Computed values

| compound | space group | case | theory | remark | result | observed |
|---|---|---|---|---|---|---|
| V3OI7 | P3m1 | - | r²SCAN+U+rVV10 | - | conduction-band effective mass 4.40 m_0 | - |
| Ce2Cs2PaSe6 | C2/m | - | r²SCAN+rVV10 | - | electron density-of-states effective mass 16 m_0; N_c at 300 K 1.6e+21 cm⁻³; energy of the next same-spin conduction band above the lowest conduction band 0.00 eV; energy offset to the CBM of the other spin channel 0.15 eV; m_h* (DOS) 14 m_0; valence-band effective DOS at 300 K 1.3e+21 cm⁻³ | - |
| Cs2Pt3S6U | Fmmm | - | r²SCAN+rVV10 | - | DOS-weighted average of E − E_VBM over occupied U 5f states -0.82 eV; S 3p orbital occupancy per atom 4.6; DOS-weighted average of E − E_VBM over occupied S 3p states -3.64 eV | - |
| H2Mn2O6S | C2/c | - | r²SCAN+U | - | shear modulus 33.2 GPa; Young's modulus 87.4 GPa; Poisson ratio 0.32; density 3.40 g/cm³; bulk modulus −V(∂P/∂V) 78.8 GPa; universal anisotropy index (5G_V/G_R + K_V/K_R − 6) 0.39 | - |
| Sr5Sn3F | I4/mcm | - | DFT-r2SCAN | - | stiffness coefficient c11 66.8 GPa; stiffness coefficient c12 17.4 GPa; stiffness coefficient c13 22.6 GPa; stiffness coefficient c33 51.1 GPa; stiffness coefficient c44 27.4 GPa; stiffness coefficient c66 25.9 GPa | - |
| Ca4In3 | R-3m | - | DFT-r2SCAN | - | imaginary part of the interband dielectric function at 3 eV 6.5; imaginary part of the interband dielectric function at 5 eV 3.9 | - |
| AgF3Li2 | Immm | - | DFT-r2SCAN | - | lowest zone-center optical phonon frequency (negative if imaginary) -197.1 1/cm; mean high-frequency relative permittivity 2.628; long-wavelength refractive index n_∞ averaged over polarisation directions 1.621 | - |
| Fe2MgPSi | I4mm | - | DFT-PBEsol | - | bulk modulus K 159 GPa | - |
| zirconium(10-10) on a gallium germanium telluride (0001) substrate | - | - | r²SCAN+rVV10 | - | shortest nearest-neighbour distance across the interface 2.79 Å; interface dipole -0.832 eV | - |
| Ag2I6Tc | R-3 | - | r²SCAN+rVV10 | - | conduction-band effective mass parallel to the ab plane 1.7 m_0; electron mass parallel to the c-axis 3.2 m_0 | - |
| Pt2SiSnTi2 | Pm | N-on-Si substitution (NSi), at (0.25, 0, 0.24) on Wyckoff site 1a, growth optimized to form this defect | r²SCAN with HSE06 band edges | further charges may be stable | formation energy in the +1 charge state with the Fermi level at the valence band maximum 5.77 eV; formation energy in the 0 charge state with the Fermi level at the valence band maximum 6.03 eV; formation energy in the -1 charge state with the Fermi level at the valence band maximum 6.11 eV; formation energy in the -2 charge state with the Fermi level at the valence band maximum 6.85 eV; formation energy in the -3 charge state with the Fermi level at the valence band maximum 7.90 eV | - |
| Cu2S | P43212 | Cr on Cu's site | r²SCAN with HSE06 band edges | - | 0–0 transition energy for hole capture starting from charge state 0 0.96 eV; Franck-Condon shift d_FC for capture of a hole by a center of charge 0 0.09 eV; emission peak energy for radiative hole capture in charge state 0 0.87 eV; FWHM at 300 K of the luminescence from hole capture by a centre of charge 0 0.16 eV | - |
| CdNaTe2Tl | C2/m | - | PET-OMAD-S (machine-learned potential) | - | Hill shear modulus 9.27 GPa; E_Hill 24.31 GPa; Poisson's ratio ν_H in the Hill approximation 0.312; longitudinal sound speed in the polycrystalline material 2.346 km s⁻¹; transverse elastic wave velocity in the polycrystal 1.227 km s⁻¹; Debye temperature from elastic constants 128.6 K | - |
| calcium fluoride (111)/yttrium fluoride (101) heterointerface | - | - | r²SCAN+rVV10 with HSE06 band edges | - | ΔE_v (CaF2 relative to YF3) 0.74 eV; ΔE_c (CaF2 relative to YF3) -0.08 eV | - |
| As2BK3 | C2/c | Ge-on-As substitution (GeAs), in the growth regime where the defect forms most readily | r²SCAN+rVV10 with HSE06 band edges | further charges may be stable | energy of defect formation with the Fermi level at the gap centre 1.24 eV | - |
| FKO2Se | P21/m | uniaxially strained by +1.6% along [100] | OFR2 | - | average volume per atom 17.8 Å³ per atom | - |
| RhClF8 | P-1 | - | r²SCAN+rVV10 | - | net magnetization 0.00 Bohr magnetons per atom | - |
| Na5O5V | Pbcm | (100) facet, terminated by half a layer of Na2O2, with 2 O beneath, from the bulk band edges | DFT-r2SCAN | - | surface electron affinity χ 1.44 eV | - |
| K2Li2PuO4 | C2/m | - | r²SCAN+U | - | K-site V_zz 1.42 ×10²¹ V/m²; EFG asymmetry parameter η at the K site 0.77; magnitude of the K quadrupole coupling constant 2.07 MHz; position of the highest-frequency peak in the potassium NQR spectrum 1.13 MHz; Li-site V_zz 0.093 ×10²¹ V/m²; EFG asymmetry parameter η at the Li site 0.05 | - |
| Co3FeTi4 | P4/mmm | - | DFT-r2SCAN | - | shear modulus 90.1 GPa; Young's modulus 226 GPa; Poisson ratio 0.25; density 6.62 g/cm³; bulk modulus −V(∂P/∂V) 154 GPa; universal anisotropy index (5G_V/G_R + K_V/K_R − 6) 0.01 | - |
| As2AuLaZn | P3m1 | neutral Zn-site vacancy (VZn), relative to the pure elements, supercell of 45 atoms | r²SCAN+SOC | doubtful: it includes the strain energy of another functional's geometry | defect formation energy 0.77 eV | - |
| GeHfNi | P-6m2 | - | DFT-r2SCAN | - | near-Fermi-level density of states (DOS, window half-width ≈ 0.4 eV) 0.468 states/eV per atom | - |
| CdTe3Zn2 | Cc | interstitial H (H_{i}), in the growth regime where the defect forms most readily | r²SCAN+rVV10 with HSE06 band edges | - | energy of defect formation with the Fermi level at the gap centre 2.23 eV | - |
| PaPb2Rb3S6 | C2/m | - | r²SCAN+rVV10 shifted to the HSE06 gap | - | direct absorption edge (α = 1 μm⁻¹) 3.23 eV; calculated excess of the optical onset over the energy gap 0.55 eV; direct absorption edge (α = 10 μm⁻¹) 3.56 eV; optical absorption coefficient for vertical transitions at a wavelength of 589 nm 0.00 per μm; ideal solar cell efficiency η (thickness L = 0.5 μm, direct absorption) 2.6 % | - |
| Ga5P2As2Sb | C2 | - | DFT-PBEsol | without LO-TO splitting | maximum zone-center phonon frequency (no LO-TO splitting) 355 1/cm | - |
| Co7Ni | Fm-3m | double counting: fixed, bands: pbesol, kelvin: 600 | PBEsol+DMFT at 600 K with a fixed double counting, paramagnetic | - | charge gap of the paramagnetic DMFT solution 0.0 eV; DMFT mass renormalization 2.20; DMFT Sommerfeld coefficient per mole of formula units 123.5 mJ/(mol K²); largest persistent on-site moment along one axis in the paramagnetic DMFT solution 0.79 μ_B; maximum DMFT instantaneous local moment √⟨m_z²⟩ 1.62 μ_B | - |
| Bi2S6Tl2U | C2/m | - | r²SCAN+rVV10 shifted to the HSE06 gap | - | n (λ = 589 nm, E at 31° to c) 2.84; RI at 589 nm (along b) 3.00; refractive index for 589 nm light polarised at an angle of 13° to the a-axis 3.03 | - |
| Hg2SSe | P3m1 | - | r²SCAN+rVV10 | - | avg. Bader charge (Hg) 0.51 e; avg. Bader charge (Se) -0.44 e; avg. Bader charge (S) -0.59 e | - |
| hcp Dy | - | - | DFT-r2SCAN | 4f moments left out; the magnetic order is undecided | net magnetization 0.60 Bohr magnetons per atom | saturation moment per atom 10.2 μB (extrapolated to 0 K) |
| TaTe2H | R3m | - | PBEsol on HSE06 bands+SOC | - | isotropically averaged electron mobility μ_e at 300 K 1154 cm²/Vs; electron mobility (⊥ c, 300 K) 1111 cm²/Vs; electron mobility along the c axis at 300 K 1242 cm²/Vs | - |
| Sr4LaTi5O15 | C2/m | - | r²SCAN+U | - | 4d-projected local density of states at the Fermi level per eV per strontium atom 0.020; 5d-projected local density of states at the Fermi level per eV per lanthanum atom 0.033; 4f-projected local density of states at the Fermi level per eV per lanthanum atom 0.045; 3d-projected local density of states at the Fermi level per eV per titanium atom 0.67; 2p-projected local density of states at the Fermi level per eV per oxygen atom 0.013 | - |
| interfacial H interstitial, WSi2(110) on Si(111) | - | 2D concentration of 1.95×10¹⁴ atoms per cm² | DFT-r2SCAN | another sort of site lies lower; a nearly equal site gives another shift; a lone dopant may differ; an idealized interface; this method failed its lab check | ΔΦ_Bn (doped − undoped) -0.17 eV | - |